Computed values

formula  symmetry  system  method  remark  result
rhombohedral CrLi2O6Po  R3  -  HSE06  -  theoretical direct band gap 2.58 eV; theoretical energy gap including spin-orbit interaction 2.37 eV; theoretical smallest same-k valence-to-conduction gap with SOC 2.50 eV
rhombohedral Ba9O24Si6Y2  R-3  -  r²SCAN  -  hole effective mass mh* in the (001) plane 14 m_e; mh* (∥ c) 10 m_e
monoclinic AlNi3YZn  P2/m  -  MACE-MPA-0 (machine-learned potential)  -  formation enthalpy -0.5 eV per atom
orthorhombic BiLaPd2  Pmmn  -  r²SCAN  -  V/N 23 Å³/atom
monoclinic ClLuO3Ti  C2/m  for T = 300 K  r²SCAN  -  upper cut-off frequency enclosing 50% of the integrated spectral thermal conductivity κ(ω) for 100 nm grains 74 cm-1; upper cut-off frequency enclosing 90% of the integrated spectral thermal conductivity κ(ω) for 100 nm grains 382 cm-1
orthorhombic Au2CuSr2  Immm  -  r²SCAN  -  density of states at the Fermi energy including spin-orbit interaction 0.46 per eV per atom
tetragonal Bi3Ca5F  I4/mcm  for T = 600 K  r²SCAN+rVV10  -  lattice component of thermal conductivity (κl) 0.59 W m⁻¹ K⁻¹; lattice thermal conductivity κ_pure of isotopically pure material 0.59 W m⁻¹ K⁻¹; κ_lat (grain size 100 nm) 0.53 W m⁻¹ K⁻¹; lattice contribution to the thermal diffusivity 0.41 mm²/s; volumetric specific heat at constant volume 1.43 MJ/(m³ K); anharmonic phonon line width in % of frequency (heat-capacity-weighted average) 8.0
Ta2Te  P4/nmm  -  r²SCAN+rVV10  -  D_calc 12.58 g/cm3; formation energy ΔEcp relative to the most competing phases 2 meV per atom; cohesive energy of the solid 6.65 eV per atom; density of states at the Fermi level 0.82 per eV per atom
trigonal GdLa2O3  P-3m1  -  r²SCAN  -  formation enthalpy -3.0 eV per atom
tetragonal AlSi2Y5  I4/mcm  -  r²SCAN  -  bulk-to-shear modulus ratio 1.48; longitudinal elastic wave velocity (vl) 5.11 km/s; shear sound velocity 3.05 km/s; mean acoustic wave velocity 3.38 km/s; Debye temperature 342 K; minimum lattice thermal conductivity 0.72 W m⁻¹ K⁻¹
tetragonal La5Se8Sr  I-4  -  r²SCAN+rVV10  metallic, and in good metals electrons carry most of the heat  bulk-to-shear modulus ratio 2.05; longitudinal elastic wave velocity (vl) 4.19 km/s; shear sound velocity 2.28 km/s; mean acoustic wave velocity 2.54 km/s; Debye temperature 253 K; minimum lattice thermal conductivity 0.54 W m⁻¹ K⁻¹
Sc2Rh3In  P4/mmm  -  r²SCAN  -  EFG Vzz (Sc) 0.85 ×10²¹ V/m²; EFG asymmetry parameter η at the Sc site 0.00; magnitude of e²qQ/h at the Sc site 4.53 MHz; Sc NQR frequency ν_NQR (highest line) 0.970 MHz; EFG Vzz (In) -3.95 ×10²¹ V/m²; EFG asymmetry parameter η at the In site 0.00
triclinic ZnCN3H6I3  P1  -  r²SCAN+rVV10  -  V/N 18 Å³/atom
Cu3NbSe2S2  Cmm2  Mg on Cu's site, site 4c at 0.25 0.25 0.48  r²SCAN with HSE06 band edges  further charges may be stable  (+/0) charge transition level above the VBM 1.61 eV; (+/0) charge transition level below the CBM 0.71 eV
trigonal Ba3Ge2O8Sn  P-3m1  -  r²SCAN  -  theoretical Eg 2.9 eV
orthorhombic BaCaPb  Pnma  -0.5% biaxial strain parallel to (100)  r²SCAN  -  E_strain 0.503 meV per atom; mean biaxial stress (tension positive) -0.309 GPa
cubic Ba2FeO6Rh  Fm-3m  -  r²SCAN+U  -  EFG Vzz (Ba) 0.00 ×10²¹ V/m²; EFG Vzz (Fe) 0.00 ×10²¹ V/m²; EFG Vzz (Rh) 0.00 ×10²¹ V/m²; EFG Vzz (O) 10.5 ×10²¹ V/m²; EFG asymmetry parameter η at the O site 0.00; magnitude of e²qQ/h at the O site 6.47 MHz
B19 AuTi  -  +0.5% biaxial strain parallel to (001)  EAM (force field)  -  E_strain 0.394 meV per atom; mean biaxial stress (tension positive) 0.677 GPa
orthorhombic DyNO4  Pcca  -  r²SCANh  4f levels left out  theoretical direct band gap 4.40 eV; theoretical energy gap including spin-orbit interaction 4.36 eV
orthorhombic IrNaO4Pt  Imma  -  r²SCAN  -  V/N 13 Å³/atom
orthorhombic FLiMg2N3Ta  Amm2  -  r²SCAN  -  max. k_t² 31.4 %; piezoelectric charge coefficient d33 along the direction of its maximum 42.7 pC/N; e33,max 4.83 C/m²; maximum effective transverse piezoelectric coefficient e31,f 5.53 C/m²; maximum longitudinal piezoelectric voltage coefficient 87.6 mV m/N; maximum piezoelectric energy-harvesting FOM (e31,f)²/(ε_0ε_r) 62.7 GPa
Au3Cu  I4/mmm  +2.4% biaxial strain in the (100) plane, other dimensions held  PBEsol  -  lowest q = 0 optical phonon frequency ν_opt (minus sign if imaginary) 66.88 cm-1
tetragonal Ga5Mg2 (101)  I4/mmm  outermost layer Ga, subsurface 2 Ga  r²SCAN  -  work function 4.3 eV
cubic Cu4GdTl  F-43m  -  r²SCAN  -  V/N 16 Å³/atom
LaAuSn2  P21/m  -  r²SCAN  -  elastic stiffness constant C44 33.6 GPa; elastic stiffness constant C55 41.6 GPa; elastic stiffness constant C66 35.4 GPa; elastic stiffness constant C15 -9.4 GPa; elastic stiffness constant C25 13.1 GPa; elastic stiffness constant C35 -28.6 GPa
BP0.246As0.754  F-43m  random alloy  r²SCAN  -  V/N 13 Å³/atom
orthorhombic CaO6PdPt2  Cmmm  for T = 300 K  r²SCAN  -  intragrain lattice thermal conductivity along a for a grain size of 100 nm 16 W m⁻¹ K⁻¹; b-axis κph within one 100 nm crystallite 12 W m⁻¹ K⁻¹; intragranular κ_lat along the c axis (grain size 100 nm) 27 W m⁻¹ K⁻¹
La4Pt3Au5  Pm  -  r²SCAN  -  average Bader charge of La 1.64 e; average Bader charge of Pt -1.07 e; average Bader charge of Au -0.67 e
triclinic STa6  P-1  -  r²SCAN  -  K0 206 GPa
tetragonal RhTi8  I4/mmm  -  PBEsol+DMFT  -  largest long-lived d-shell local moment in the paramagnetic state 0.349 Bohr magnetons; max. instantaneous d moment 1.707 Bohr magnetons; m*/m_band 1.266
monoclinic Al2Ca3Ge4  C2/m  -  r²SCAN  metallic, and in good metals electrons carry most of the heat  bulk-to-shear modulus ratio 1.80; longitudinal elastic wave velocity (vl) 4.98 km/s; shear sound velocity 2.81 km/s; mean acoustic wave velocity 3.13 km/s; Debye temperature 327 K; minimum lattice thermal conductivity 0.72 W m⁻¹ K⁻¹
cubic AgPd4Y  F-43m  -  r²SCAN  -  V/N 17 Å³/atom